Computed values

Sm₃BeCrS₇ (P6₃, #173)
functional: r²SCAN
volume of the conventional unit cell: 498.5 Å³
number of atoms in the cell: 24

YSc₄N₅ (R3̄m, #166)
functional: PET-MAD-S 1.6 (machine-learned potential)
volume of the conventional unit cell (hexagonal axes): 357.4 Å³
number of formula units Z: 3